Y2MgRu5Si2 in P4/mbm by DFT (r2SCAN) => ΔE$_{hull}$ 71 meV per atom, energy of cohesion 5.61 eV atom⁻¹, density of states at the Fermi level 0.82 per eV per atom, bare electronic specific heat coefficient γ 19.2 mJ/(mol K²), density 7.81 g/cm^3
GaSnBi in I4mm by r2SCAN+rVV10 => ΔE$_{hull}$ 185 meV per atom, energy of cohesion 2.83 eV atom⁻¹, density of states at the Fermi level 0.43 per eV per atom, bare electronic specific heat coefficient γ 3.03 mJ/(mol K²), density 8.68 g/cm^3, formation energy with SOC 0.192 eV atom⁻¹
HfZr5Pd6 in C2/m by DFT (r2SCAN) => ΔE$_{hull}$ 52 meV per atom, energy of cohesion 5.58 eV atom⁻¹, density of states at the Fermi level 0.69 per eV per atom, bare electronic specific heat coefficient γ 19.6 mJ/(mol K²), density 9.52 g/cm^3, formation energy with SOC -0.629 eV atom⁻¹
Rb$_2$ZrAs$_2$S$_6$ in P$\bar{3}$ by r2SCAN+rVV10 => entropy of lattice vibrations at 50 K 64 J/(mol K), entropy of lattice vibrations at 100 K 155 J/(mol K), entropy of lattice vibrations at 200 K 296 J/(mol K), entropy of lattice vibrations at 298 K 393 J/(mol K), entropy of lattice vibrations at 600 K 576 J/(mol K), entropy of lattice vibrations at 1000 K 715 J/(mol K)
ZrTi$_2$N$_4$ in Cmcm by PET-MAD, harmonic, on a structure that the potential relaxed and DFT didn't => ω$_{upper}$/ω$_{lower}$ of the lowest phonon gap (MLIP, 1 if none) 1, vibrational zero-point energy calculated with a machine learning force field 73.5 meV per atom, vibrational entropy at 298 K from a machine-learning potential 112.7 J/(mol K)
K$_3$Cu$_2$PuCl$_9$ in C2/m by r2SCAN+U+rVV10 => ΔE$_{hull}$ 59 meV per atom, density of states at the Fermi level 0.29 per eV per atom, bare electronic specific heat coefficient γ 10.3 mJ/(mol K²), density 3.46 g/cm^3, formation energy with SOC -1.769 eV atom⁻¹
CsI$_3$ (cesium triiodide) in Pnma by r2SCAN+rVV10 => entropy of lattice vibrations at 50 K 69.2 J/(mol K), entropy of lattice vibrations at 100 K 127.6 J/(mol K), entropy of lattice vibrations at 200 K 193.6 J/(mol K), entropy of lattice vibrations at 298 K 232.8 J/(mol K), entropy of lattice vibrations at 600 K 302.0 J/(mol K), entropy of lattice vibrations at 1000 K 353.2 J/(mol K); vs lab value: standard entropy 238 J/(mol K) (orthorhombic)
Ga$_2$GeBr$_8$ in C2/m by r2SCAN+rVV10, harmonic => upper-to-lower edge frequency ratio of the lowest phonon band gap (r2SCAN, 1 if no gap) 1.11, zero-point energy (r2SCAN) 21.9 meV per atom, S$_{vib}$(298 K, r2SCAN) 509 J/(mol K)